{"compound": "Mn3Co5", "space_group": "Cmmm", "method": "r2SCAN", "remark": "metallic, and in good metals electrons carry most of the heat", "B/G": 1.68, "longitudinal sound velocity v_L [km s⁻¹]": 6.49, "transverse wave speed c_T [km s⁻¹]": 3.74, "mean acoustic wave velocity [km s⁻¹]": 4.15, "θ_D [K]": 546, "κ_L,min [W m-1 K-1]": 1.5}
{"compound": "AlInGaBSbAs3", "space_group": "Pm", "method": "TASK", "electron effective mass [m0]": 0.18}
{"compound": "LaBiFe2O6", "space_group": "R3", "method": "HSE06, on the structure from r²SCAN+U", "optical permittivity ε_opt": 5.89}
{"compound": "CsLaTe2", "space_group": "P63/mmc", "system": "neutral point defect Te_i, relative to the pure elements, supercell of 32 atoms", "method": "r2SCAN", "formation energy [eV]": 1.15}